Q: What does r²SCAN+rVV10 give for Pt2NiPdS8 (P-1)?
A: The unit-cell volume (Z = 1) is 213.0 Å³.

Q: What does r²SCAN0 give for orthorhombic vanadium(V) oxide (Pmmn)?
A: The unit cell volume (Z = 2) is 177.4 Å³ and the volume per atom is 12.67 Å³.

Task: estimate the hybrid DFT (HSE06) result for Ca$_{2}$NiSbO$_{6}$ (Fm-3m).
Answer: unit cell volume (40 atoms) 454.2 Å³

Q: What does DFT (r2SCAN) give for Li2LaYS4 (I-4m2)?
A: The cell volume (Z = 2) is 356.4 Å³.

Task: estimate the DFT (r2SCAN) result for CaZn(SeCN)4 (P1).
Answer: unit cell volume (14 atoms) 340.8 Å³

Task: estimate the DFT (r2SCAN) result for PdNiIn$_{3}$ (P3m1).
Answer: unit cell volume (5 atoms) 94.02 Å³

Task: estimate the optB88-vdW result for W (Fm-3m).
Answer: cell volume 65.57 Å³ and number of atoms in the cell 4

Task: estimate the r²SCAN+SOC result for Al$_{5}$Bi$_{2}$AsSb$_{2}$ (R3m).
Answer: unit cell volume (hexagonal axes) 873.7 Å³ and number of atoms in the cell 30

Q: What does rev-vdW-DF2 give for CdP$_{2}$SnS$_{6}$ (R-3)?
A: The unit cell volume (hexagonal axes, 60 atoms) is 1384 Å³.

Q: What does PET-OMAD-S (machine-learned potential) give for LaYAgAl (F-43m)?
A: The unit cell volume is 398.9 Å³, the number of atoms in the cell is 16 and the volume per atom is 24.93 Å³.

Task: estimate the MACE-MPA-0 (machine-learned potential) result for Th3P4-type La$_{3}$Te$_{4}$.
Answer: unit-cell volume 912.8 Å³ and number of atoms in the cell 28

Q: What does hybrid DFT (HSE06) give for ZnB2O4 (I-4)?
A: The volume of the unit cell is 116.1 Å³ and the number of formula units Z is 2.

Task: estimate the r²SCAN+rVV10 result for Zr$_{5}$ZnSb$_{2}$ (Pnma).
Answer: volume of the conventional unit cell 689.0 Å³ and number of atoms in the cell 32

Q: What does vdW-DF3-opt1 give for Ag$_{8}$Ni (I4/mmm)?
A: The conventional cell volume (Z = 2) is 291.5 Å³ and the volume per atom is 16.19 Å³.

Task: estimate the DFT-PBEsol result for AgCuAl$_{2}$ (P3m1).
Answer: unit-cell volume (Z = 1) 59.92 Å³ and volume per atom 14.98 Å³

Task: estimate the hybrid DFT (HSE06) result for In$_{3}$Ga$_{2}$As$_{4}$P (Cm).
Answer: volume of the unit cell 511.7 Å³ and number of formula units Z 2

Q: What does DFT (r2SCAN) give for SrCoP (P2$_{1}$3)?
A: The unit cell volume (12 atoms) is 227.6 Å³.

Q: What does MACE-MPA-0 (machine-learned potential) give for RbLiTi$_{4}$O$_{8}$ (F-43m)?
A: The conventional cell volume is 699.0 Å³ and the number of atoms in the cell is 56.

Q: What does SOGGA11 give for PdAuCu (I4mm) (remark: doubtful: it relaxed to a cell whose proportions differ from the given one's by over 8%)?
A: The unit cell volume is 90.13 Å³ and the number of formula units Z is 2.

Task: estimate the PBE+D3(BJ) result for AuBiO$_{2}$ (P3m1).
Answer: conventional cell volume 71.27 Å³ and number of formula units Z 1

Q: What does DFT (r2SCAN) give for potassium fluorohafnate (Fm-3m) (remark: doubtful)?
A: The unit-cell volume is 605.2 Å³ and the number of formula units Z is 4.

Q: What does DFT (r2SCAN) give for Ca$_{7}$B$_{2}$ (Fmm2)?
A: The cell volume (144 atoms) is 4915 Å³.

Task: estimate the DFT-PBEsol result for MgHg$_{2}$SSe$_{2}$ (P3m1).
Answer: cell volume V (Z = 1) 128.1 Å³

Task: estimate the DFT-PBEsol result for C38-type MnGeAl.
Answer: conventional cell volume (Z = 2) 85.60 Å³

Q: What does HSE06+D3(BJ) give for SiC (Cmmm)?
A: The unit cell volume is 112.9 Å³, the number of atoms in the cell is 8 and the volume per atom is 14.11 Å³.

Q: What does DFT-PBEsol give for ZnAl$_{2}$ZrN$_{4}$ (Pm)?
A: The cell volume V (Z = 1) is 95.52 Å³.

Task: estimate the DFT (r2SCAN) result for UIrPtGaSi (P4/nmm).
Answer: conventional cell volume 175.8 Å³, number of formula units Z 2 and volume per atom 17.58 Å³

Task: estimate the r²SCAN+rVV10 result for Ti4Mn2Rh4Au2AlGa3 (Fmm2).
Answer: conventional cell volume 899.0 Å³ and number of formula units Z 4

Q: What does optB88-vdW give for Ca2HFBrCl (#24)?
A: The volume of the conventional unit cell is 442.1 Å³ and the number of atoms in the cell is 24.

Task: estimate the MACE-MPA-0 (machine-learned potential) result for LuAg$_{2}$GaO$_{4}$ (P1).
Answer: unit cell volume (24 atoms) 339.0 Å³

Task: estimate the rMS-RPBEl result for In3PAs2 (P3m1).
Answer: unit cell volume (6 atoms) 169.3 Å³

Task: estimate the r²SCAN+rVV10 result for YMnGe (Pnma).
Answer: cell volume (Z = 4) 237.5 Å³ and volume per atom 19.79 Å³